DFT results

As4Cu3Y2 (space group Cmcm)
functional: r2SCAN+rVV10
unit cell volume (36 atoms): 637.6 Å³
volume per atom: 17.71 Å³

Be3O4Zn (space group Pmn21)
functional: DFT-r2SCAN
unit cell volume: 126.6 Å³
number of formula units Z: 2

B25C6N25 (space group P-6m2)
functional: DFT-HSE06
unit cell volume (Z = 1): 604.8 Å³

MoNbTa2Te8 (space group Pm)
functional: vdW-DF3-opt2
unit cell volume: 311.9 Å³
number of atoms in the cell: 12